First-principles data

monoclinic Cu2NiSiO5 in C2/m, #12, double counting: following, kelvin: 600 by r2SCAN+DMFT at 600 K, paramagnetic -> paramagnetic DMFT band gap 3.2 eV, max. long-lived local moment mz (DMFT, PM phase) 1.89 μ_B, largest DMFT instantaneous local moment m_inst along the spin quantisation axis 1.92 μ_B
monoclinic Fe2Co5 in C2/m, #12 by r2SCAN+DMFT at 600 K with a fixed double counting, paramagnetic -> paramagnetic DMFT band gap 0.0 eV, largest DMFT instantaneous local moment m_inst along the spin quantisation axis 2.59 μ_B, max. long-lived local moment mz (DMFT, PM phase) 2.26 μ_B
monoclinic MoCrAl2Ge2 in C2, #5, j: 0.58, double counting: fixed, bands: pbesol, kelvin: 600 by PBEsol+DMFT at 600 K with J = 0.58 eV and a fixed double counting, paramagnetic -> paramagnetic DMFT band gap 0.0 eV, mass enhancement m*/m from DFT+DMFT 1.73, DMFT electronic specific heat coefficient per formula unit 26.1 mJ/(mol K²), max. long-lived local moment mz (DMFT, PM phase) 1.04 μ_B, largest DMFT instantaneous local moment m_inst along the spin quantisation axis 2.18 μ_B
MnFe4N5 in Imm2, u: 6.5, double counting: following, bands: r2scan, kelvin: 600 by r2SCAN+DMFT at 600 K with U = 6.5 eV, paramagnetic -> paramagnetic DMFT band gap 0.0 eV
tetragonal SrFe2Si2 in I4/mmm, #139 by r2SCAN+DMFT at 600 K with a fixed double counting, paramagnetic -> paramagnetic DMFT band gap 0.0 eV, largest DMFT instantaneous local moment m_inst along the spin quantisation axis 1.91 μ_B, max. long-lived local moment mz (DMFT, PM phase) 0.86 μ_B
orthorhombic La4Mn3AlSi4B12 in C222, #21, double counting: fixed, kelvin: 600 by r2SCAN+DMFT at 600 K with a fixed double counting, paramagnetic -> paramagnetic DMFT band gap 0.0 eV, max. long-lived local moment mz (DMFT, PM phase) 2.62 μ_B, largest DMFT instantaneous local moment m_inst along the spin quantisation axis 3.01 μ_B
Ti6SiC4 in P63/mmc, double counting: fixed, bands: r2scan, kelvin: 600 by r2SCAN+DMFT at 600 K with a fixed double counting, paramagnetic -> paramagnetic DMFT band gap 0.0 eV, mass enhancement m*/m from DFT+DMFT 1.13, DMFT electronic specific heat coefficient per formula unit 11.5 mJ/(mol K²), max. long-lived local moment mz (DMFT, PM phase) 0.10 μ_B, largest DMFT instantaneous local moment m_inst along the spin quantisation axis 1.53 μ_B
orthorhombic VO in Pmmn, #59, double counting: following, kelvin: 600 by PBEsol+DMFT at 600 K, paramagnetic -> paramagnetic DMFT band gap 2.3 eV, max. long-lived local moment mz (DMFT, PM phase) 2.90 μ_B, largest DMFT instantaneous local moment m_inst along the spin quantisation axis 2.94 μ_B
Mn4Ga5Al4Si2 in P-1, double counting: fixed, bands: pbesol, kelvin: 600 by PBEsol+DMFT at 600 K with a fixed double counting, paramagnetic -> paramagnetic DMFT band gap 0.0 eV, mass enhancement m*/m from DFT+DMFT 2.37, DMFT electronic specific heat coefficient per formula unit 62.3 mJ/(mol K²), max. long-lived local moment mz (DMFT, PM phase) 1.30 μ_B, largest DMFT instantaneous local moment m_inst along the spin quantisation axis 2.28 μ_B
orthorhombic Ti6Mn5Ir in Immm, #71 by PBEsol+DMFT at 600 K with a fixed double counting, paramagnetic -> paramagnetic DMFT band gap 0.0 eV, mass enhancement m*/m from DFT+DMFT 1.46, DMFT electronic specific heat coefficient per formula unit 34.4 mJ/(mol K²), largest DMFT instantaneous local moment m_inst along the spin quantisation axis 2.01 μ_B, max. long-lived local moment mz (DMFT, PM phase) 0.53 μ_B
orthorhombic Co9B in Cmcm, #63, double counting: fixed, bands: pbesol, kelvin: 600 by PBEsol+DMFT at 600 K with a fixed double counting, paramagnetic -> paramagnetic DMFT band gap 0.0 eV, mass enhancement m*/m from DFT+DMFT 3.60, DMFT electronic specific heat coefficient per formula unit 415.5 mJ/(mol K²), max. long-lived local moment mz (DMFT, PM phase) 1.24 μ_B, largest DMFT instantaneous local moment m_inst along the spin quantisation axis 1.74 μ_B
L10 FeNi in P4/mmm, #123 by r2SCAN+DMFT at 600 K with a fixed double counting, paramagnetic -> paramagnetic DMFT band gap 0.0 eV, largest DMFT instantaneous local moment m_inst along the spin quantisation axis 2.47 μ_B, max. long-lived local moment mz (DMFT, PM phase) 2.00 μ_B
FePdAs in P4/nmm, double counting: fixed, bands: r2scan, kelvin: 600 by r2SCAN+DMFT at 600 K with a fixed double counting, paramagnetic -> paramagnetic DMFT band gap 0.0 eV, max. long-lived local moment mz (DMFT, PM phase) 0.89 μ_B, largest DMFT instantaneous local moment m_inst along the spin quantisation axis 1.90 μ_B
monoclinic ZrTiC in C2/m, #12 by r2SCAN+DMFT at 600 K with a fixed double counting, paramagnetic -> paramagnetic DMFT band gap 0.0 eV, mass enhancement m*/m from DFT+DMFT 1.08
tetragonal Nb2Fe in P4/mmm, #123, double counting: fixed, bands: pbesol, kelvin: 600 by PBEsol+DMFT at 600 K with a fixed double counting, paramagnetic -> paramagnetic DMFT band gap 0.0 eV, mass enhancement m*/m from DFT+DMFT 1.79, DMFT electronic specific heat coefficient per formula unit 16.8 mJ/(mol K²), max. long-lived local moment mz (DMFT, PM phase) 0.89 μ_B, largest DMFT instantaneous local moment m_inst along the spin quantisation axis 1.96 μ_B
hexagonal Nb2Mn3Sn in P63/mmc, #194, double counting: fixed, bands: r2scan, kelvin: 600 by r2SCAN+DMFT at 600 K with a fixed double counting, paramagnetic -> paramagnetic DMFT band gap 0.0 eV, max. long-lived local moment mz (DMFT, PM phase) 0.86 μ_B, largest DMFT instantaneous local moment m_inst along the spin quantisation axis 2.12 μ_B
Sc2Mo3Mn4Al3C6 in P-62m, double counting: fixed, bands: r2scan, kelvin: 600 by r2SCAN+DMFT at 600 K with a fixed double counting, paramagnetic -> paramagnetic DMFT band gap 0.0 eV, max. long-lived local moment mz (DMFT, PM phase) 0.86 μ_B, largest DMFT instantaneous local moment m_inst along the spin quantisation axis 2.15 μ_B
cubic Ti3Mn3N in Fd-3m, #227, double counting: fixed, bands: r2scan, kelvin: 600 by r2SCAN+DMFT at 600 K with a fixed double counting, paramagnetic -> paramagnetic DMFT band gap 0.0 eV, max. long-lived local moment mz (DMFT, PM phase) 0.69 μ_B, largest DMFT instantaneous local moment m_inst along the spin quantisation axis 2.18 μ_B
YMn4P2 in P42/mnm by PBEsol+DMFT at 600 K with a fixed double counting, paramagnetic -> paramagnetic DMFT band gap 0.0 eV, largest DMFT instantaneous local moment m_inst along the spin quantisation axis 2.82 μ_B, max. long-lived local moment mz (DMFT, PM phase) 2.16 μ_B
orthorhombic TlCu3Ti2S5 in Cmcm, #63, double counting: fixed, bands: r2scan, kelvin: 600 by r2SCAN+DMFT at 600 K with a fixed double counting, paramagnetic -> paramagnetic DMFT band gap 0.0 eV, max. long-lived local moment mz (DMFT, PM phase) 0.85 μ_B, largest DMFT instantaneous local moment m_inst along the spin quantisation axis 1.58 μ_B
monoclinic Fe7Ni5 in C2/m, #12, double counting: fixed, bands: r2scan, kelvin: 600 by r2SCAN+DMFT at 600 K with a fixed double counting, paramagnetic -> paramagnetic DMFT band gap 0.0 eV, max. long-lived local moment mz (DMFT, PM phase) 1.93 μ_B, largest DMFT instantaneous local moment m_inst along the spin quantisation axis 2.43 μ_B
Cu3MgAl2O6 in C2/m, double counting: following, bands: pbesol, kelvin: 600 by PBEsol+DMFT at 600 K, paramagnetic -> paramagnetic DMFT band gap 0.0 eV, mass enhancement m*/m from DFT+DMFT 1.80, DMFT electronic specific heat coefficient per formula unit 11.9 mJ/(mol K²), max. long-lived local moment mz (DMFT, PM phase) 0.24 μ_B, largest DMFT instantaneous local moment m_inst along the spin quantisation axis 0.72 μ_B
tetragonal HfTiMnC in I4mm, #107, double counting: fixed, bands: pbesol, kelvin: 600 by PBEsol+DMFT at 600 K with a fixed double counting, paramagnetic -> paramagnetic DMFT band gap 0.0 eV, mass enhancement m*/m from DFT+DMFT 1.86, DMFT electronic specific heat coefficient per formula unit 19.6 mJ/(mol K²), max. long-lived local moment mz (DMFT, PM phase) 1.04 μ_B, largest DMFT instantaneous local moment m_inst along the spin quantisation axis 2.25 μ_B
rhombohedral Sr9Nb7O24 in R-3, #148, double counting: following, bands: pbesol, kelvin: 600 by PBEsol+DMFT at 600 K, paramagnetic -> paramagnetic DMFT band gap 0.0 eV, mass enhancement m*/m from DFT+DMFT 1.40, DMFT electronic specific heat coefficient per formula unit 33.6 mJ/(mol K²), max. long-lived local moment mz (DMFT, PM phase) 0.30 μ_B, largest DMFT instantaneous local moment m_inst along the spin quantisation axis 1.49 μ_B